Calculated properties

We ran r2SCAN+U on NiRhBO5 [P-1] and found that its magnetic moment is 1.0 μB per formula unit.

When VFe [P4/mmm] is calculated with PBEsol (remark: another spin order may be lower), the magnetic moment per formula unit is 1.6 μB.

We ran r2SCANh on monoclinic CuF2 (remark: in its own antiferromagnetic order) and found that its net magnetic moment is 0.00 μB per formula unit.

We ran r²SCAN on K3Ag3Sb2 [R-3m] and found that its total magnetic moment is 0.00 μB/formula unit.

When BaSi2O5 [Pnma] is calculated with r²SCAN, the magnetic moment per formula unit is 0.00 μB.

When MnVB6 [Cm] is calculated with SOGGA (remark: another spin order may be lower), the net magnetic moment is 0.68 μB per formula unit.

We ran r²SCAN on Zr2InCBi [R3m] and found that its net moment per formula unit is 0.00 μB.

We ran r2SCAN+U on Na2InCrF8 [Cmmm] and found that its magnetic moment is 3.0 μB per formula unit.